Simulation summary

Formula, Symmetry, Functional, Result
chalcopyrite magnesium germanium arsenide, -, HSE06 hybrid DFT, cell volume 393.8 Å³; number of atoms in the cell 16
trigonal Co1 Ge1 W1, P3₁12, DFT (PBEsol), cell volume 121.6 Å³; number of formula units Z 3
Ni2MnIn, Fm-3m, r2SCAN meta-GGA, cell volume 218.9 Å³; number of formula units Z 4
orthorhombic Ba3 O9 Sn2 Zr1, Cmmm, MACE-MPA-0 (machine-learned potential), cell volume 447.6 Å³; number of atoms in the cell 30; volume per atom 14.92 Å³